## I-42m V3S(110) on F-43m InSb(110)
r2SCAN+rVV10 with HSE06 band edges results
remark: this method failed a lab check: a barrier's change between two metals on one substrate
n-type barrier height: -0.154 eV
p-type barrier height: 0.242 eV

## tetragonal Cr5B2Ge in I4/mcm, No. 140, neutral Ge-on-B antisite defect (GeB), 32-atom simulation cell, with respect to the elemental phases
HSE06 results
remark: doubtful: it includes the strain energy of another functional's geometry
E_f: 2.8 eV

## LTO lanthanum cuprate, (110) surface, Cu-terminated, with La beneath, from the bulk band edges
r2SCAN results
surface electron affinity (EA): 2.9 eV

## cubic Ta2MoCo in Fm-3m, No. 225
r2SCAN results
shortest Ta–Co bond length: 2.73 Å
shortest Ta–Mo bond length: 2.73 Å

## tetragonal ordered Sr0.8Ca0.2O in I4/m, No. 87, La substitutional on Sr (LaSr), at the chemical potential limit most favorable to the defect
r2SCAN with HSE06 band edges results
remark: further charges may be stable
energy of defect formation with the Fermi level at the gap centre: -1.64 eV

## orthorhombic La2Pt2Ge in Immm, No. 71
r2SCAN results
ε1 at 633 nm: 4.8
imaginary relative permittivity (2nk) at 633 nm: 21

## In0.25Ga0.75As/GaP0.5Sb0.5 heterostructure on In0.25Ga0.75As(001)
HSE06+SOC results
CBO (second layer − the first layer): 0.668 eV
VBO (first layer − the second layer): -0.240 eV
theoretical bandgap of the first layer: 0.883 eV
theoretical bandgap of the second layer: 1.31 eV

## cubic MnCo2 in Fd-3m, No. 227
PBEsol+DMFT results
largest screened d-shell local moment in the paramagnetic phase: 3.592 μ_B
maximum instantaneous local moment of a d shell: 3.744 μ_B

## orthorhombic LaZr4N6 in Cmcm, No. 63
r2SCAN results
mean atoms-in-molecules (AIM) charge on La: 1.86 e
mean atoms-in-molecules (AIM) charge on Zr: 2.24 e
mean atoms-in-molecules (AIM) charge on N: -1.80 e

## BaSrMgAs2 in Cmc21, at 600 K
r2SCAN+rVV10 results
lattice thermal conductivity κL of an individual 100 nm crystallite along the a axis: 1.3 W m⁻¹ K⁻¹
κL along b in a single 100 nm grain: 0.71 W m⁻¹ K⁻¹
lattice thermal conductivity along the c axis within a single 100 nm grain: 1.0 W m⁻¹ K⁻¹

## Zr3Ru3GeSi2 in P-62m
r2SCAN results
ΔEf: -0.9 eV/atom

## rhombohedral ordered In1.5Al0.5O3 in R3, No. 146
TASK results
theoretical difference between the minimum direct gap and the fundamental gap with the TASK functional: 0.10 eV

## trigonal Sr2CaS3 in P-3m1, No. 164
r2SCAN and r2SCAN+rVV10 results
ε(0): 10

## monoclinic Ag2AuGa8 in C2/m, No. 12
r2SCAN results
product of resistivity and electron mean free path along the least favourable axis: 17.2 ×10⁻¹⁶ Ω m²

## beta-gallia, Ga monovacancy (VGa)
r2SCAN results
remark: v_Ga(+1) can rearrange into a lower defect; the host may rearrange around v_Ga(+1); v_Ga can rearrange into a lower defect
metastable donor level (+/0) above Ev: 0.66 eV

## tetragonal ordered W0.5Mo0.5Rh in P4/mmm, No. 123
PBEsol results
ΔEf: -0.2 eV/atom

## triclinic Ca2NiSbO6 in P-1, No. 2
r2SCAN+U results
elastic modulus c24: 0.4 GPa
elastic modulus c25: -2.0 GPa
elastic modulus c26: -18.5 GPa
elastic modulus c34: -8.7 GPa
elastic modulus c35: -1.2 GPa
elastic modulus c36: 4.1 GPa

## Sc3Co2Ge3 in Cmcm
r2SCAN results
principal component of the electric field gradient at the cobalt site: -4.99 ×10²¹ V/m²
cobalt electric field gradient (EFG) asymmetry parameter: 0.92
magnitude of CQ(Co): 50.7 MHz
highest zero-field quadrupole resonance frequency of the Co nuclei: 9.87 MHz

## SiO2 (001) (P41212) on a HfO2 (001) (Pbca) substrate
r2SCAN+rVV10 results
interfacial work of separation: 1.96 J/m2
minimum interfacial distance: 1.67 Å
potential step due to the interface dipole: 0.07 eV

## B2 IrAl in Pm-3m, No. 221, -2.25% [001] uniaxial strain, lateral dimensions fixed
PBEsol results
remark: without LO-TO splitting
highest optical phonon frequency at Γ: 310 cm^-1

## HfRuNi4 in F-43m
r2SCAN results
magnetization M: 0.4 μ_B/atom

## rhombohedral CsLiTlSb in R3m, No. 160
r2SCAN+rVV10 results
magnitude of CQ(Li): 0.213 MHz
highest zero-field quadrupole resonance frequency of the Li nuclei: 0.107 MHz
principal component of the electric field gradient at the thallium site: -5.36 ×10²¹ V/m²
thallium electric field gradient (EFG) asymmetry parameter: 0.00
principal component of the electric field gradient at the antimony site: 3.67 ×10²¹ V/m²
antimony electric field gradient (EFG) asymmetry parameter: 0.00

## monoclinic KHo(CO3)2 in C2/c, No. 15
r2SCAN results
electron DOS mass mde: 1.3 m_e
effective conduction band density of states (300 K): 3.9e+19 per cm³
E_CB2 − E_CB1: 0.28 eV
effective mass of a hole (m*h): 3.3 m_e
hole density-of-states effective mass: 4.4 m_e
valence-band effective DOS at room temperature: 2.3e+20 per cm³

## BiSb2 in P-3m1
r2SCAN+rVV10 results
interband contribution to ε2 at 0.5 eV: 88
interband contribution to ε2 at 0.75 eV: 71
interband contribution to ε2 at 1 eV: 64
interband contribution to ε2 at 1.25 eV: 63
interband contribution to ε2 at 1.5 eV: 58
interband contribution to ε2 at 2 eV: 45

## BOS in P1, electrons
HSE06+SOC results
Seebeck coefficient S at T = 900 K and doping concentration 1e+18 cm⁻³: -757 uV/K
Seebeck coefficient S at T = 900 K and doping concentration 1e+19 cm⁻³: -558 uV/K
Seebeck coefficient S at T = 900 K and doping concentration 1e+20 cm⁻³: -360 uV/K
Seebeck coefficient S at T = 900 K and doping concentration 1e+21 cm⁻³: -155 uV/K

## monoclinic Ba6Zn7F26 in C2/m, No. 12
r2SCAN results
hydrostatic pressure coefficient of the energy gap: 46.3 meV/GPa
theoretical V(dE_g/dV): -3.21 eV
theoretical change in the smallest direct energy gap per unit volumetric strain: -3.10 eV
bulk modulus B: 69.3 GPa

## tetragonal Mo2FeGaN in P4/mmm, No. 123
r2SCAN results
Mo local moment: -0.13 μ_B
Fe local moment: 1.93 μ_B

## monoclinic dysprosium(III) oxide in C2/m, No. 12
r2SCAN results
r2SCAN Boltzmann-transport lattice thermal conductivity κl along the best-conducting direction at room temperature: 4.64 W m⁻¹ K⁻¹

## Gd3Ru4Si12 in Cmce
r2SCAN results
n(Si 3p) per atom summed over filled states: 2.7
EF-referenced center of mass of the occupied Si 3p partial DOS: -4.50 eV

## triclinic C18H18GeSn in P-1, No. 2
r2SCAN+SOC results
electronic band gap at the r2SCAN+SOC level: 4.24 eV

## MgCrCo2B4 in Pmmm
rVV10 results
theoretical bandgap energy: 0.0 eV

## CaNi3Ga2 in P6/mmm
r2SCAN results
a-axis resistivity at room temperature: 36 μΩ-cm
resistivity ρc at room temperature: 4.6 μΩ-cm